DFT results

At the r2SCAN meta-GGA level, Ca2Ag2Ga (space group Immm) shows an absorption of a small sphere in water (400 to 700 nm) of 36 μm²/μm³ and an absorption of a small sphere in water (700 to 1350 nm) of 4.6 μm²/μm³.
According to r²SCAN+rVV10, ZnSn<sub>2</sub>Bi (space group R3m) has an absorption of a small sphere in water (400 to 700 nm) of 8.5 μm²/μm³ and an absorption of a small sphere in water (700 to 1350 nm) of 2.2 μm²/μm³.
At the r2SCAN meta-GGA level, V<sub>2</sub>MoCr<sub>3</sub> (space group Cmmm) shows an absorption of a small sphere in water (400 to 700 nm) of 7.0 μm²/μm³ and an absorption of a small sphere in water (700 to 1350 nm) of 5.0 μm²/μm³.
At the r²SCAN+rVV10 level, La<sub>2</sub>SbO (space group P4/nmm) shows an absorption of a small sphere in water (400 to 700 nm) of 9.1 μm²/μm³ and an absorption of a small sphere in water (700 to 1350 nm) of 12 μm²/μm³.
At the r2SCAN meta-GGA level, Nb<sub>2</sub>MoRu (space group P4/mmm) shows an absorption of a small sphere in water (400 to 700 nm) of 9.4 μm²/μm³ and an absorption of a small sphere in water (700 to 1350 nm) of 2.3 μm²/μm³.
According to r2SCAN meta-GGA, LaAu<sub>2</sub>Zn (space group Pnma) has an absorption of a small sphere in water (400 to 700 nm) of 21 μm²/μm³ and an absorption of a small sphere in water (700 to 1350 nm) of 4.6 μm²/μm³.
According to r2SCAN meta-GGA, epsilon-Fe<sub>3</sub>C has an absorption of a small sphere in water (400 to 700 nm) of 14 μm²/μm³ and an absorption of a small sphere in water (700 to 1350 nm) of 5.2 μm²/μm³.
According to r2SCAN meta-GGA, Ca3PdPt6B2 (space group R-3m) has an absorption of a small sphere in water (400 to 700 nm) of 20 μm²/μm³ and an absorption of a small sphere in water (700 to 1350 nm) of 3.8 μm²/μm³.
At the r2SCAN meta-GGA level, Fe<sub>7</sub>Co (space group Im-3m) shows an absorption of a small sphere in water (400 to 700 nm) of 14 μm²/μm³ and an absorption of a small sphere in water (700 to 1350 nm) of 6.1 μm²/μm³.
According to r2SCAN meta-GGA, A15 V<sub>3</sub>Co has an absorption of a small sphere in water (400 to 700 nm) of 9.5 μm²/μm³ and an absorption of a small sphere in water (700 to 1350 nm) of 2.3 μm²/μm³.
At the r2SCAN meta-GGA level, Ga7Al3 (space group C2/m) shows an absorption of a small sphere in water (400 to 700 nm) of 1.6 μm²/μm³ and an absorption of a small sphere in water (700 to 1350 nm) of 0.50 μm²/μm³.
At the r2SCAN meta-GGA level, NbRu<sub>5</sub>Si<sub>4</sub> (space group P4/mmm) shows an absorption of a small sphere in water (400 to 700 nm) of 9.9 μm²/μm³ and an absorption of a small sphere in water (700 to 1350 nm) of 8.8 μm²/μm³.
According to r2SCAN meta-GGA, Ag12Au3Ga (space group P4/mmm) has an absorption of a small sphere in water (400 to 700 nm) of 39 μm²/μm³ and an absorption of a small sphere in water (700 to 1350 nm) of 1.2 μm²/μm³.
According to r2SCAN meta-GGA, Ni<sub>3</sub>As (space group Cmcm) has an absorption of a small sphere in water (400 to 700 nm) of 19 μm²/μm³ and an absorption of a small sphere in water (700 to 1350 nm) of 4.9 μm²/μm³.
According to r2SCAN meta-GGA, BaPt<sub>2</sub>BiAs (space group P2<sub>1</sub>/m) has an absorption of a small sphere in water (400 to 700 nm) of 22 μm²/μm³ and an absorption of a small sphere in water (700 to 1350 nm) of 7.5 μm²/μm³.
At the r²SCAN+rVV10 level, CaCo (space group R-3m) shows an absorption of a small sphere in water (400 to 700 nm) of 25 μm²/μm³ and an absorption of a small sphere in water (700 to 1350 nm) of 8.1 μm²/μm³.
At the r2SCAN meta-GGA level, ordered In<sub>0.2</sub>Ga<sub>0.6</sub>Al<sub>0.2</sub> (space group C2/m) shows an absorption of a small sphere in water (400 to 700 nm) of 4.4 μm²/μm³ and an absorption of a small sphere in water (700 to 1350 nm) of 1.3 μm²/μm³.
According to r2SCAN meta-GGA, Zr2PN (space group P63/mmc) has an absorption of a small sphere in water (400 to 700 nm) of 15 μm²/μm³ and an absorption of a small sphere in water (700 to 1350 nm) of 4.9 μm²/μm³.
According to r2SCAN meta-GGA, La<sub>2</sub>Pt<sub>4</sub>SbAs<sub>3</sub> (space group P-4m2) has an absorption of a small sphere in water (400 to 700 nm) of 16 μm²/μm³ and an absorption of a small sphere in water (700 to 1350 nm) of 7.5 μm²/μm³.
At the r2SCAN meta-GGA level, CaY<sub>2</sub>Pt<sub>3</sub> (space group P4/mmm) shows an absorption of a small sphere in water (400 to 700 nm) of 30 μm²/μm³ and an absorption of a small sphere in water (700 to 1350 nm) of 7.1 μm²/μm³.
According to r2SCAN meta-GGA, V<sub>3</sub>Fe<sub>4</sub>Al (space group Pmmm) has an absorption of a small sphere in water (400 to 700 nm) of 11 μm²/μm³ and an absorption of a small sphere in water (700 to 1350 nm) of 5.2 μm²/μm³.
At the r2SCAN meta-GGA level, SrPdGeN (space group P4/nmm) shows an absorption of a small sphere in water (400 to 700 nm) of 20 μm²/μm³ and an absorption of a small sphere in water (700 to 1350 nm) of 10 μm²/μm³.
According to r2SCAN meta-GGA, AgZn<sub>8</sub> (space group C2/m) has an absorption of a small sphere in water (400 to 700 nm) of 5.9 μm²/μm³ and an absorption of a small sphere in water (700 to 1350 nm) of 2.8 μm²/μm³.
At the r2SCAN meta-GGA level, NiB (space group I4<sub>1</sub>/amd) shows an absorption of a small sphere in water (400 to 700 nm) of 17 μm²/μm³ and an absorption of a small sphere in water (700 to 1350 nm) of 6.4 μm²/μm³.